| Formula | Space group | System | Method | Remark | Result |
|---|---|---|---|---|---|
| La2TaPt3Si4 | P-4m2 | - | r2SCAN | - | CIE 1976 lightness 75; CIELAB red-green coordinate a* 2; b* 0.00; chroma C* 2 |
| Ga5Al3PSb7 | Pmm2 | - | r2SCAN | - | lattice parameter along the a axis 4.291 angstrom; unit-cell parameter b 8.598 angstrom; unit-cell edge length c 12.10 angstrom; volumetric mass density 4.884 g/cm³; average distance from each atom to its closest neighbor 2.589 angstrom |
| ordered Hf0.5Zr0.5O2 | P-4m2 | Zr interstitial | r2SCAN with HSE06 band edges | further charges may be stable | E_CBM - E(3+/4+) 2.59 eV; E(2+/3+) - E_VBM 3.38 eV; E_CBM - E(2+/3+) 2.58 eV; E(+/2+) - E_VBM 4.24 eV; E_CBM - E(+/2+) 1.71 eV |
| Ti5Ge | P63/mmc | - | r2SCAN | - | volumetric mass density 5.18 g/cm³; energy above the lowest-energy combination of other phases 117 meV atom⁻¹; cohesive energy per atom 4.77 eV atom⁻¹; N(EF) 0.86 per eV per atom |
| Zn2(BO3)(OH) | P21 | - | r2SCAN | - | absolute value of eQV_zz/h at the boron nucleus 2.56 MHz; highest NQR transition frequency for B 1.28 MHz |
| MgAl2TeSe3 | P1 | for T = 300 K | r2SCAN+rVV10 | - | 50% thermal conductivity accumulation frequency at 100 nm grain size 51 cm⁻¹; 90% thermal conductivity accumulation frequency at 100 nm grain size 108 cm⁻¹ |
| PbSnS3 | Pnma | - | HSE06+SOC | - | 900 K thermoelectric power (TEP) without doping -128 μV K⁻¹ |
| Sn (100) (I41/amd)/LiGa (111) (Fd-3m), fit 2 | - | - | r2SCAN+rVV10 | - | work per unit area to separate the interface into two free surfaces 1.10 J m⁻²; shortest film–substrate distance 2.74 angstrom; ΔΦ (Sn relative to LiGa) 1.16 eV |
| C15 TaV2 | Fd-3m | - | r2SCAN | - | ε2^inter(0.5 eV) 45; ε2^inter(0.75 eV) 47; ε2^inter(1 eV) 36; ε2^inter(1.25 eV) 32; ε2^inter(1.5 eV) 36; ε2^inter(2 eV) 42 |
| ScIn(BO3)2 | R-3 | Mg incorporated on the In sublattice | r2SCAN with HSE06 band edges | further charges may be stable | E(-/0) - E_VBM 1.19 eV; E_CBM - E(-/0) 4.78 eV |
| TiRuIr2 | P4/mmm | - | HSE06 | - | calculated energy gap 0.00 eV |
| ScPt2Al4 | Pnma | - | r2SCAN | - | real part of the dielectric constant at a wavelength of 633 nm -2.6; imaginary relative permittivity (2nk) at 633 nm 17 |
| MoAs2 | Cmc21 | +2% (001) biaxial strain | SCAN | - | D(E) averaged from about 0.2 eV below to about 0.2 eV above EF 0.181 states/eV per atom |
| ordered Cd0.75Zn0.25Se | Amm2 | - | optB86b-vdW | doubtful: it includes the strain energy of another functional's geometry | formation enthalpy -0.57 eV atom⁻¹ |
| MgHfN2 | R-3m | holes | HSE06+SOC | - | maximum power factor per unit relaxation time (PF/τ) at room temperature 15 ×10¹⁰ W/(m K² s); maximum power factor per unit relaxation time (PF/τ) at 600 K 45 ×10¹⁰ W/(m K² s); maximum power factor per unit relaxation time (PF/τ) at 900 K 77 ×10¹⁰ W/(m K² s) |
| NaBa3OsO6 | R-3c | - | r2SCAN | - | density of states effective mass for electrons 11 m_e; 300 K effective density of conduction-band states NC 9.4e+20 per cm³; energy of the next same-spin conduction band above the lowest conduction band 0.00 eV; mh* 15 m_e; density-of-states mass md* for holes 19 m_e; valence band effective density of states Nv at room temperature 2.1e+21 per cm³ |
| SrS3 | P-421m | S vacancy, 4e (0.18, 0.68, 0.47), under optimal growth conditions for forming this defect | r2SCAN with HSE06 band edges | further charges may be stable | defect formation energy of the +2 charge state for EF at the valence band edge 0.66 eV; defect formation energy of the +1 charge state for EF at the valence band edge 0.40 eV; defect formation energy of the 0 charge state for EF at the valence band edge 0.86 eV; defect formation energy of the -1 charge state for EF at the valence band edge 3.17 eV |
| Al5As3S3 | Pmm2 | - | HSE06 | - | calculated energy gap 2.31 eV |
| Ti2O3 (0001) (R-3c)/Pr2O2S (0001) (P-3m1) | - | - | r2SCAN+rVV10 | - | shortest film–substrate distance 1.87 angstrom; interface dipole Δ 2.07 eV |
| Rb3I2Br | P-3m1 | - | r2SCAN+SOC | - | r2SCAN gap with SOC 4.16 eV |
| LiNi4O5 | I4/m | - | r2SCAN+U | - | formation enthalpy -1.32 eV atom⁻¹ |
| HfAuCuZn | F-43m | - | r2SCAN | - | lattice parameter along the a axis 6.350 angstrom; volumetric mass density 13.08 g/cm³; average distance from each atom to its closest neighbor 2.750 angstrom |
| amorphous Ge24Te44Se32 | - | - | r2SCAN+rVV10 | a learned potential made the glass; its conductivities tend to be high | κ_min (Cahill-Pohl, 300 K) 0.24 W m-1 K-1; high-temperature limit of the Cahill-Pohl minimum thermal conductivity 0.24 W m-1 K-1; longitudinal elastic wave speed 2.19 km/s; shear-wave velocity VS 1.18 km/s |
| ordered Ba0.75Sr0.25In | P4/mmm | - | r2SCAN | metallic, and in good metals electrons carry most of the heat | bulk-to-shear modulus ratio 1.36; longitudinal sound velocity vL 3.01 km/s; sound velocity vT (shear mode) 1.83 km/s; Debye sound velocity vD 2.02 km/s; Debye temperature TD 179 K; minimum phonon thermal conductivity 0.33 W m-1 K-1 |
| Pb2SnHg2Se5 | I4mm | - | N12 | - | average volume per atom 26.4 Å³ per atom |
| AlCr2Nb3O12 | P2/c | - | PBEsol+U | - | ion-clamped dielectric constant 6.12; lowest optical phonon frequency at Γ 84 cm⁻¹; ω_max(Γ) with LO–TO splitting 831 cm⁻¹; static birefringence 1.55; wavenumber of the lowest infrared-active vibration 200 cm⁻¹ |
| Y3WO6(BO3) | P63 | - | r2SCAN | - | elastic shear modulus 65.3 GPa; Young modulus 167 GPa; Poisson's ratio ν 0.28; volumetric mass density 6.06 g/cm³; bulk modulus −V(∂P/∂V) 126 GPa; elastic anisotropy index Aᵁ 0.07 |
| beta-V2O5 | P21/m | neutral vanadium vacancy, 2e site (0.2, 0.25, 0.4), under V-rich conditions | r2SCAN+rVV10 | - | formation energy before geometry optimization 16.38 eV; change in net magnetic moment 1 Bohr magnetons |
| Y2Ge(100) surface | Pnma | - | r2SCAN | - | adsorption energy of intact N2 (r²SCAN) -3.89 eV |
| ZrMoAl | Imma | - | r2SCAN | - | unscreened free-carrier plasma energy ħω_p 4.25 eV; lowest unscreened intraband plasma energy over electric-field directions 4.03 eV; lowest plasmon energy 18.01 eV; negative of the ratio of the real to the imaginary part of the permittivity at 633 nm 0.22; solar absorptance of an opaque sample 37 %; visible transmittance T_vis at a film thickness of 10 nm 20 % |
| Sr2MgMoO6 | C2/m | - | r2SCAN | - | absolute value of eQV_zz/h at the magnesium nucleus 0.513 MHz; highest NQR transition frequency for Mg 0.145 MHz; principal EFG component Vzz at the Mo site 0.76 ×10²¹ V/m²; Mo quadrupolar asymmetry parameter ηQ 0.35; absolute value of eQV_zz/h at the molybdenum nucleus 0.405 MHz; highest NQR transition frequency for Mo 0.119 MHz |
| FeAl2Br8 | C2/m | - | HSE06 | - | calculated energy gap 3.99 eV |